crystal	space group	case	functional	remark	result	lab value
LuNiPt$_{2}$	P4/mmm, tetragonal	-	PBEsol+DMFT	-	largest lasting moment of a d shell in the paramagnet 0.330 μB; largest instantaneous moment of a d shell 1.021 μB; mass enhancement of the quasiparticles 1.790	-
Cs$_{2}$Pd$_{2}$Te$_{4}$Th	C2/m, monoclinic	-	r²SCAN+rVV10	-	field gradient Vzz (Cs) -6.72 ×10²¹ V/m²; field gradient's asymmetry (Cs) 0.24; quadrupole coupling size (Cs) 0.557 MHz; highest NQR line (Cs) 0.119 MHz; field gradient Vzz (Pd) -9.21 ×10²¹ V/m²; field gradient's asymmetry (Pd) 0.92	-
Ca2Zn3Ga5	Ibam	-	r2SCAN meta-GGA	-	absorption of a small sphere in water (400 to 700 nm) 12 μm²/μm³; absorption of a small sphere in water (700 to 1350 nm) 5.8 μm²/μm³	-
Cs$_{2}$O$_{12}$Pa$_{3}$Re	R$\bar{3}$m, rhombohedral	-	r2SCAN meta-GGA	-	energy above hull 68 meV/atom; cohesive energy 6.48 eV/atom; density 6.38 g/cm³; formation energy with spin-orbit coupling -3.046 eV/atom	-
Co$_{2}$S$_{2}$Y$_{7}$	Imm2, orthorhombic	-	r2SCAN meta-GGA	-	mean Bader basin volume (Y) 20.1 Å³; mean Bader basin volume (Co) 33.0 Å³; mean Bader basin volume (S) 28.3 Å³	-
Al$_{19.9}$La$_{11.9}$Zr$_{8.1}$Hf$_{2.5}$O$_{35.2}$N$_{22.5}$ glass	-	-	r²SCAN+rVV10	a learned potential made the glass	density 5.148 g/cm³; Young's modulus 118.998 GPa; mean coordination of the cations 5.168; mean bond length 2.165 Å; formation energy -2.664 eV/atom	-
Ba$_{2}$BiRh$_{4}$Sb$_{3}$	P$\bar{4}$m2, tetragonal	Sb-121 Moessbauer spectrometry	r2SCAN meta-GGA	-	mean isomer shift against InSb 1.15 mm/s	-
HfZr2NiRu2Al3	Amm2	-	r2SCAN meta-GGA	-	nearest neighbours (Ni–Al) 2.43 Å; nearest neighbours (Ru–Al) 2.72 Å; nearest neighbours (Hf–Ru) 2.73 Å; nearest neighbours (Zr–Ru) 2.75 Å	-
LaScS3	Pnma	holes	r²SCAN with spin–orbit coupling	-	highest power factor over relaxation time (with a coefficient of at least 100 microvolt per K, 300 K) 3.6 ×10¹⁰ W/(m K² s); highest power factor over relaxation time (with a coefficient of at least 100 microvolt per K, 600 K) 17 ×10¹⁰ W/(m K² s)	-
Cu$_{4}$Ga$_{3}$SnSr$_{2}$	P$\bar{4}$m2, tetragonal	-	r2SCAN meta-GGA	-	unscreened plasma energy of free electrons 4.95 eV; least unscreened plasma energy over polarisations 2.30 eV; lowest plasmon 12.66 eV; plasmonic quality −ε1/ε2 at 633 nm 1.0; sunlight absorbed by an opaque piece 31 %; daylight through a 10 nm film 33 %	-
IrNi$_{2}$Te$_{4}$	C2/m, monoclinic	-	r2SCAN meta-GGA	-	volume 21.1 Å³/atom	-
3C-CSi	-	-	r2SCAN meta-GGA	-	mean static permittivity 9.8; mean polar phonon 121 meV; mean phonon 75 meV	static permittivity = 10 (3C)
CuS$_{4}$Sn$_{2}$	P4$_{3}$32, cubic	-	HSE06 hybrid DFT	-	theoretical least direct gap 0.41 eV	-
Al$_{2}$O$_{4}$Sr (001) surface	C2, monoclinic	Al-terminated, with O beneath, from the bulk band edges	HSE06 hybrid DFT	-	surface electron affinity 1.74 eV	-
CrHfNaS$_{4}$	P2/m, monoclinic	-	r²SCAN with spin–orbit coupling	-	magnetic anisotropy constant 0.0048 MJ/m³; magnetic anisotropy energy 0.0045 meV per magnetic atom	-
Cl$_{7}$Mo$_{3}$Se	P3m1, trigonal	-	r²SCAN+U+rVV10	-	electrons per atom (filled shells, Mo 4d) 4.6; band centre from the valence band top (filled shells, Mo 4d) -2.86 eV; electrons per atom (filled shells, Se 4p) 4.4; band centre from the valence band top (filled shells, Se 4p) -1.71 eV; electrons per atom (filled shells, Cl 3p) 5.4; band centre from the valence band top (filled shells, Cl 3p) -3.12 eV	-
CrO$_{15}$P$_{5}$	P2$_{1}$/m, monoclinic	-	r²SCAN+U+rVV10	-	electrons per atom (filled shells, Cr 3d) 3.9; band centre from the valence band top (filled shells, Cr 3d) -3.18 eV; electrons per atom (filled shells, P 3p) 1.1; band centre from the valence band top (filled shells, P 3p) -6.10 eV; electrons per atom (filled shells, O 2p) 4.9; band centre from the valence band top (filled shells, O 2p) -3.37 eV	-
CuGaGe	F-43m	-	PBEsol+D3	doubtful: it includes the strain energy of another functional's geometry	formation energy -0.05 eV/atom	-
La5RhAu2N	Cmc21	-	r2SCAN meta-GGA	-	states at Fermi level with spin-orbit coupling 0.61 per eV per atom	-
RbMoBr₆	C2/c	-	HSE06 hybrid DFT	-	theoretical least direct gap 1.09 eV	-
As$_{2}$La$_{4}$SSn	P2/m, monoclinic	-	r²SCAN+rVV10	-	electrons per atom (filled shells, La 5d) 2.0; electrons per atom (filled shells, La 4f) 0.1; band centre from the Fermi level (filled shells, La 4f) -1.61 eV; electrons per atom (filled shells, Sn 5s) 1.3; band centre from the Fermi level (filled shells, Sn 5s) -6.51 eV; electrons per atom (filled shells, Sn 5p) 3.0	-
GaHfTa$_{2}$	Cmcm, orthorhombic	-	r2SCAN meta-GGA	-	reflectance (450 nm) 45 %; reflectance (550 nm) 52 %; reflectance (633 nm) 57 %; reflectance (650 nm) 58 %	-
BiCaPd	Pnma, orthorhombic	-	r2SCAN meta-GGA	-	bulk modulus 66 GPa	-
C$_{2}$TaZr	R$\bar{3}$m, rhombohedral	-	PBEsol with spin–orbit coupling	-	superconducting gap 0.41 meV; gap spread 26 %; London penetration depth 40 nm; coherence length 260 nm; Sommerfeld coefficient with phonon enhancement 4.1 mJ/(K² mol of formula units); states of both spins at Fermi level 0.29 per eV per atom	-